First-principles data

## Co2AlSi2 [P-3m1]
PBEsol+DMFT results
Sommerfeld coefficient: 3.980 mJ/(mol K²)

## Ti₃NiS₆ [R-3]
PBEsol+DMFT results
Sommerfeld coefficient: 11.94 mJ/(mol K²)
lab value: Ni0.3333TiS2 (alloy): Sommerfeld coefficient 10 mJ/(mol K²)

## CrMo₃Ru₂ [R-3m], under biaxial strain of +2.4% in the (11-20) plane
PBEsol+DMFT results
Sommerfeld coefficient: 9.330 mJ/(mol K²)

## SrNiGeN [P4/nmm], (100) surface plane, slab thickness = 3.8 Å
PBEsol+DMFT results
Sommerfeld coefficient: 2.932 mJ/(mol K²)

## Ni2CuSe6 [C2/m], -1% uniaxial strain along [010]
PBEsol+DMFT results
Sommerfeld coefficient: 11.016 mJ/(mol K²)

## V₃Ni [Pm-3n]
PBEsol+DMFT results
Sommerfeld coefficient: 18.840 mJ/(mol K²)

## Sr₂TiGaN [P4/mmm]
PBEsol+DMFT results
Sommerfeld coefficient: 50.60 mJ/(mol K²)

## VMoS₂Te₂ [Cm]
PBEsol+DMFT results
Sommerfeld coefficient: 25.266 mJ/(mol K²)

## VSeS [Pm]
PBEsol+DMFT results
Sommerfeld coefficient: 12.198 mJ/(mol K²)

## Sc₅Co₄In [P4/mmm]
PBEsol+DMFT results
Sommerfeld coefficient: 27.51 mJ/(mol K²)

## VIr₃ [Pm-3m]
PBEsol+DMFT results
Sommerfeld coefficient: 5.544 mJ/(mol K²)

## Rh₃Sn [Pm-3m], (111) surface plane, slab thickness = 4.5 Å
PBEsol+DMFT results
Sommerfeld coefficient: 13.832 mJ/(mol K²)

## NbSeS [R-3m]
PBEsol+DMFT results
Sommerfeld coefficient: 4.368 mJ/(mol K²)

## Ti3Pd13 [P-6m2]
PBEsol+DMFT results
Sommerfeld coefficient: 21.82 mJ/(mol K²)

## Zr₂Fe₃W [R-3m]
PBEsol+DMFT results
Sommerfeld coefficient: 51.990 mJ/(mol K²)

## ε-Co [P4₁32], under biaxial strain of -1.2% in the (001) plane
PBEsol+DMFT results
Sommerfeld coefficient: 15.93 mJ/(mol K²)
lab value: unstrained Co (hex, P63/mmc): Sommerfeld coefficient 4.7 mJ/(mol K²)